Calculations on M-type gadolinium orthotantalate (C2/c) with r²SCAN (remark: without scattering by spins) yield a r2SCAN phonon thermal conductivity in the a direction at room temperature from Boltzmann transport theory of 6.22 W/(m·K), a κph(300 K) parallel to b from the Peierls–Boltzmann equation at the r²SCAN level of 4.34 W/(m·K), a lattice contribution to the c-axis thermal conductivity at room temperature from Boltzmann transport theory at the r2SCAN level of 6.26 W/(m·K), a mean κ_lat at room temperature with no phonon–isotope scattering (r2SCAN phonon BTE) of 5.49 W/(m·K) and a maximum over directions of the r2SCAN lattice thermal conductivity (LTC) at room temperature of 6.34 W/(m·K).
With r²SCAN, we obtain for cubic barium metastannate (Pm-3m) a r2SCAN phonon thermal conductivity in the a direction at room temperature from Boltzmann transport theory of 8.45 W/(m·K), a κph(300 K) parallel to b from the Peierls–Boltzmann equation at the r²SCAN level of 8.45 W/(m·K), a lattice contribution to the c-axis thermal conductivity at room temperature from Boltzmann transport theory at the r2SCAN level of 8.45 W/(m·K), a phonon mean-free-path at a normalised accumulated thermal conductivity of 0.5 at room temperature (Peierls–Boltzmann equation, r²SCAN) of 15.8 nm, a mean κ_lat at room temperature with no phonon–isotope scattering (r2SCAN phonon BTE) of 8.55 W/(m·K) and a Γ_4ph/Γ_total of heat-carrying phonons at room temperature (r2SCAN, BTE) of 11.7 %. Measurements on it find a thermal conductivity of 9.7 W/(m K) (ceramic, 298 K, 95% dense, laser flash) and a thermal conductivity of 9.7 W/(m K) (cubic, ceramic, 298 K, about 95% dense, laser flash).
Calculations on LiAl2PS2 (Pnnm) with r²SCAN yield a r2SCAN phonon thermal conductivity in the a direction at room temperature from Boltzmann transport theory of 7.33 W/(m·K), a κph(300 K) parallel to b from the Peierls–Boltzmann equation at the r²SCAN level of 20.21 W/(m·K), a lattice contribution to the c-axis thermal conductivity at room temperature from Boltzmann transport theory at the r2SCAN level of 31.89 W/(m·K), a phonon mean-free-path at a normalised accumulated thermal conductivity of 0.5 at room temperature (Peierls–Boltzmann equation, r²SCAN) of 99.8 nm, a mean κ_lat at room temperature with no phonon–isotope scattering (r2SCAN phonon BTE) of 20.19 W/(m·K) and a Γ_4ph/Γ_total of heat-carrying phonons at room temperature (r2SCAN, BTE) of 11.1 %.
Calculations on Cu2Se3SiTeZn (Cm) with r²SCAN yield a r2SCAN phonon thermal conductivity in the a direction at room temperature from Boltzmann transport theory of 5.72 W/(m·K), a κph(300 K) parallel to b from the Peierls–Boltzmann equation at the r²SCAN level of 5.02 W/(m·K), a lattice contribution to the c-axis thermal conductivity at room temperature from Boltzmann transport theory at the r2SCAN level of 5.41 W/(m·K), a phonon mean-free-path at a normalised accumulated thermal conductivity of 0.5 at room temperature (Peierls–Boltzmann equation, r²SCAN) of 136.7 nm, a mean κ_lat at room temperature with no phonon–isotope scattering (r2SCAN phonon BTE) of 5.37 W/(m·K) and a Γ_4ph/Γ_total of heat-carrying phonons at room temperature (r2SCAN, BTE) of 11.7 %.
Calculations on Ca2O3Zn (Cmc21) with r²SCAN yield a r2SCAN phonon thermal conductivity in the a direction at room temperature from Boltzmann transport theory of 7.82 W/(m·K), a κph(300 K) parallel to b from the Peierls–Boltzmann equation at the r²SCAN level of 8.87 W/(m·K), a lattice contribution to the c-axis thermal conductivity at room temperature from Boltzmann transport theory at the r2SCAN level of 17.74 W/(m·K), a phonon mean-free-path at a normalised accumulated thermal conductivity of 0.5 at room temperature (Peierls–Boltzmann equation, r²SCAN) of 36.5 nm, a mean κ_lat at room temperature with no phonon–isotope scattering (r2SCAN phonon BTE) of 11.68 W/(m·K) and a Γ_4ph/Γ_total of heat-carrying phonons at room temperature (r2SCAN, BTE) of 5.0 %.
With r²SCAN, we obtain for Sc2SiO5 (scandium monosilicate) (P21/c) a r2SCAN phonon thermal conductivity in the a direction at room temperature from Boltzmann transport theory of 4.71 W/(m·K), a κph(300 K) parallel to b from the Peierls–Boltzmann equation at the r²SCAN level of 7.28 W/(m·K), a lattice contribution to the c-axis thermal conductivity at room temperature from Boltzmann transport theory at the r2SCAN level of 4.42 W/(m·K), a phonon mean-free-path at a normalised accumulated thermal conductivity of 0.5 at room temperature (Peierls–Boltzmann equation, r²SCAN) of 42.9 nm, a mean κ_lat at room temperature with no phonon–isotope scattering (r2SCAN phonon BTE) of 5.52 W/(m·K) and a Γ_4ph/Γ_total of heat-carrying phonons at room temperature (r2SCAN, BTE) of 9.2 %. Measurements on Sc2SiO5 (monoclinic C2/c) find a thermal conductivity of 7.5 W/(m K) (single crystal, 303 K, undoped).
Calculations on Cd2CuInS4 (I-42m) with r²SCAN yield a r2SCAN phonon thermal conductivity in the a direction at room temperature from Boltzmann transport theory of 8.00 W/(m·K), a κph(300 K) parallel to b from the Peierls–Boltzmann equation at the r²SCAN level of 8.00 W/(m·K), a lattice contribution to the c-axis thermal conductivity at room temperature from Boltzmann transport theory at the r2SCAN level of 7.90 W/(m·K), a phonon mean-free-path at a normalised accumulated thermal conductivity of 0.5 at room temperature (Peierls–Boltzmann equation, r²SCAN) of 174.0 nm, a mean κ_lat at room temperature with no phonon–isotope scattering (r2SCAN phonon BTE) of 8.07 W/(m·K) and a Γ_4ph/Γ_total of heat-carrying phonons at room temperature (r2SCAN, BTE) of 21.9 %.
Calculations on cristobalite-type boron arsenate with r²SCAN yield a r2SCAN phonon thermal conductivity in the a direction at room temperature from Boltzmann transport theory of 41.74 W/(m·K), a κph(300 K) parallel to b from the Peierls–Boltzmann equation at the r²SCAN level of 41.74 W/(m·K), a lattice contribution to the c-axis thermal conductivity at room temperature from Boltzmann transport theory at the r2SCAN level of 34.86 W/(m·K), a phonon mean-free-path at a normalised accumulated thermal conductivity of 0.5 at room temperature (Peierls–Boltzmann equation, r²SCAN) of 71.1 nm, a mean κ_lat at room temperature with no phonon–isotope scattering (r2SCAN phonon BTE) of 39.55 W/(m·K) and a Γ_4ph/Γ_total of heat-carrying phonons at room temperature (r2SCAN, BTE) of 12.4 %.
Calculations on Ge2SnTe3 (Cm) with r2SCAN+rVV10 yield a r2SCAN phonon thermal conductivity in the a direction at room temperature from Boltzmann transport theory of 1.47 W/(m·K), a κph(300 K) parallel to b from the Peierls–Boltzmann equation at the r²SCAN level of 2.49 W/(m·K), a lattice contribution to the c-axis thermal conductivity at room temperature from Boltzmann transport theory at the r2SCAN level of 2.29 W/(m·K), a phonon mean-free-path at a normalised accumulated thermal conductivity of 0.5 at room temperature (Peierls–Boltzmann equation, r²SCAN) of 12.8 nm, a mean κ_lat at room temperature with no phonon–isotope scattering (r2SCAN phonon BTE) of 2.12 W/(m·K) and a Γ_4ph/Γ_total of heat-carrying phonons at room temperature (r2SCAN, BTE) of 14.0 %.
Calculations on Cu2BeGeTe4 (I-4) with r2SCAN+rVV10 yield a r2SCAN phonon thermal conductivity in the a direction at room temperature from Boltzmann transport theory of 12.92 W/(m·K), a κph(300 K) parallel to b from the Peierls–Boltzmann equation at the r²SCAN level of 12.92 W/(m·K), a lattice contribution to the c-axis thermal conductivity at room temperature from Boltzmann transport theory at the r2SCAN level of 11.86 W/(m·K), a phonon mean-free-path at a normalised accumulated thermal conductivity of 0.5 at room temperature (Peierls–Boltzmann equation, r²SCAN) of 169.0 nm, a mean κ_lat at room temperature with no phonon–isotope scattering (r2SCAN phonon BTE) of 12.96 W/(m·K) and a Γ_4ph/Γ_total of heat-carrying phonons at room temperature (r2SCAN, BTE) of 13.7 %.
Calculations on 3C-SiC (F-43m) with r²SCAN yield a r2SCAN phonon thermal conductivity in the a direction at room temperature from Boltzmann transport theory of 491.53 W/(m·K), a κph(300 K) parallel to b from the Peierls–Boltzmann equation at the r²SCAN level of 491.53 W/(m·K), a lattice contribution to the c-axis thermal conductivity at room temperature from Boltzmann transport theory at the r2SCAN level of 491.53 W/(m·K), a phonon mean-free-path at a normalised accumulated thermal conductivity of 0.5 at room temperature (Peierls–Boltzmann equation, r²SCAN) of 514.3 nm, a mean κ_lat at room temperature with no phonon–isotope scattering (r2SCAN phonon BTE) of 571.80 W/(m·K) and a Γ_4ph/Γ_total of heat-carrying phonons at room temperature (r2SCAN, BTE) of 1.0 %. In the lab, it shows a thermal conductivity of 4.9 W/(cm K) (β) and a thermal conductivity of 490 W/(m K) (β (3C), single crystal, 300 K).
With r²SCAN, we obtain for AuGa2Ge7Ir8Ta9 (P3m1) a r2SCAN phonon thermal conductivity in the a direction at room temperature from Boltzmann transport theory of 23.69 W/(m·K), a κph(300 K) parallel to b from the Peierls–Boltzmann equation at the r²SCAN level of 23.69 W/(m·K), a lattice contribution to the c-axis thermal conductivity at room temperature from Boltzmann transport theory at the r2SCAN level of 16.62 W/(m·K), a phonon mean-free-path at a normalised accumulated thermal conductivity of 0.5 at room temperature (Peierls–Boltzmann equation, r²SCAN) of 88.7 nm, a mean κ_lat at room temperature with no phonon–isotope scattering (r2SCAN phonon BTE) of 21.67 W/(m·K) and a Γ_4ph/Γ_total of heat-carrying phonons at room temperature (r2SCAN, BTE) of 3.0 %.
Calculations on SSe2Zn3 (Cc) with r²SCAN yield a r2SCAN phonon thermal conductivity in the a direction at room temperature from Boltzmann transport theory of 15.48 W/(m·K), a κph(300 K) parallel to b from the Peierls–Boltzmann equation at the r²SCAN level of 13.82 W/(m·K), a lattice contribution to the c-axis thermal conductivity at room temperature from Boltzmann transport theory at the r2SCAN level of 15.19 W/(m·K), a phonon mean-free-path at a normalised accumulated thermal conductivity of 0.5 at room temperature (Peierls–Boltzmann equation, r²SCAN) of 224.9 nm, a mean κ_lat at room temperature with no phonon–isotope scattering (r2SCAN phonon BTE) of 15.26 W/(m·K) and a Γ_4ph/Γ_total of heat-carrying phonons at room temperature (r2SCAN, BTE) of 12.9 %.
With r2SCAN+rVV10, we obtain for AuTe3Y4 (Cmmm) (remark: without scattering by electrons; metallic, and in good metals electrons carry most of the heat; the lattice part leaves out scattering by electrons, so may be too high) a r2SCAN phonon thermal conductivity in the a direction at room temperature from Boltzmann transport theory of 9.94 W/(m·K), a κph(300 K) parallel to b from the Peierls–Boltzmann equation at the r²SCAN level of 7.40 W/(m·K), a lattice contribution to the c-axis thermal conductivity at room temperature from Boltzmann transport theory at the r2SCAN level of 9.47 W/(m·K), a mean κ_lat at room temperature with no phonon–isotope scattering (r2SCAN phonon BTE) of 9.09 W/(m·K) and a r2SCAN-BTE phonon thermal conductivity at room temperature, maximised over all directions of 9.94 W/(m·K).
With r²SCAN, we obtain for CSY2 (R-3m) a r2SCAN phonon thermal conductivity in the a direction at room temperature from Boltzmann transport theory of 13.29 W/(m·K), a κph(300 K) parallel to b from the Peierls–Boltzmann equation at the r²SCAN level of 13.29 W/(m·K), a lattice contribution to the c-axis thermal conductivity at room temperature from Boltzmann transport theory at the r2SCAN level of 9.97 W/(m·K), a phonon mean-free-path at a normalised accumulated thermal conductivity of 0.5 at room temperature (Peierls–Boltzmann equation, r²SCAN) of 31.6 nm, a mean κ_lat at room temperature with no phonon–isotope scattering (r2SCAN phonon BTE) of 12.25 W/(m·K) and a Γ_4ph/Γ_total of heat-carrying phonons at room temperature (r2SCAN, BTE) of 5.6 %.
With r²SCAN, we obtain for rhombohedral LaGaO3 (R-3c) a r2SCAN phonon thermal conductivity in the a direction at room temperature from Boltzmann transport theory of 3.13 W/(m·K), a κph(300 K) parallel to b from the Peierls–Boltzmann equation at the r²SCAN level of 3.13 W/(m·K), a lattice contribution to the c-axis thermal conductivity at room temperature from Boltzmann transport theory at the r2SCAN level of 4.02 W/(m·K), a phonon mean-free-path at a normalised accumulated thermal conductivity of 0.5 at room temperature (Peierls–Boltzmann equation, r²SCAN) of 2.8 nm, a mean κ_lat at room temperature with no phonon–isotope scattering (r2SCAN phonon BTE) of 3.43 W/(m·K) and a Γ_4ph/Γ_total of heat-carrying phonons at room temperature (r2SCAN, BTE) of 17.7 %.